Calculated properties

- YAl3C3 [R3m, No. 160], neutral vacant Al site (Va_Al): r2SCAN change in net spin moment caused by a single vacancy 0.00 μ_B